Crystal	Space group	Case	Functional	Remark	Result	experimental value
VCu2	I4/mmm	-	r2SCAN	-	bulk modulus B_0 149 GPa	-
RbTlSiSeS2	C2/m	-	r²SCAN+rVV10	-	formation energy per atom -0.97 eV atom⁻¹	-
Sc5Au3	P63/mcm	-	r2SCAN	-	DOS(E_F) (with SOC) 1.16 per eV per atom	-
CaCu3Ga2Ta2O12	Pn-3	-	r²SCAN+U	-	occupation n_5d per Ta atom 2.4; VBM-referenced center of mass of the occupied Ta 5d partial DOS -4.09 eV; occupation n_2p per O atom 5.0; VBM-referenced center of mass of the occupied O 2p partial DOS -2.73 eV	-
Au3GaSn	C2/m	-	r2SCAN	-	abs. cross section per particle volume (small sphere in water, 400–700 nm) 12 μm²/μm³; abs. cross section per particle volume (small sphere in water, 700–1350 nm) 2.4 μm²/μm³	-
amorphous Si4O5N2	-	H on O's site, mean over sites, Fermi level at the valence band's top, against H2 molecules and O2 molecules	r2SCAN	the same calculation in HSE06 failed its lab check in oxides; a learned potential made the glass	defect formation enthalpy in charge state +1 4.13 eV; defect formation enthalpy in charge state 0 6.09 eV; defect formation enthalpy in charge state -1 8.51 eV	-
TaP	P-6m2	-	r2SCAN	-	DOS(E_F) (with SOC) 0.13 per eV per atom; SOC-corrected cohesive energy 6.47 eV atom⁻¹	-
LiSb3O4Br2	Amm2	-	PBEsol	-	m_e* 0.55 m₀	-
Sr5Ir3O12	P-62m	-	r2SCAN	-	slope of ln(magnetic moment) vs. ln(volume) 0.10; bulk modulus 123 GPa	-
(11-20)-oriented NiAgCu2 surface	R-3m	thickness t = 3.9 Å	r2SCAN	-	net magnetization 0.15 μB/atom	-
(10-10)-oriented Sc2O2Se surface	P63/mmc	-	r2SCAN	-	E_vac − E_VBM 5.35 eV	-
MnCo2Sn	P4/mmm	-	r²SCAN+SOC	-	average DOS within approximately ±0.4 eV of the Fermi level 0.696 states/eV per atom; largest local magnetic moment (spin contribution) 3.423 μ_B; maximum absolute m_orb over all atomic sites 0.024 μ_B	MnCo2Sn (L2_1, Fm-3m): ordered moment = 4 μB (for Mn)